DFT results

[DFT-PBEsol] Ga₃ZnAu₂ (space group P-4m2, no. 115) (remark: doubtful): energy relative to the ordered Pn-3m structure = -0.268 meV atom⁻¹